Calculated properties

rhombohedral RhNiSr3O6 [R-3c]
functional: DFT-HSE06
me* (lightest direction): 6.3 m0
me* (heaviest direction): 11 m0
DOS effective mass md* of the conduction band: 6.3 m0
NC (300 K): 4e+20 cm^-3
effective mass of holes: 2.3 m0
smallest principal hole effective mass: 1.5 m0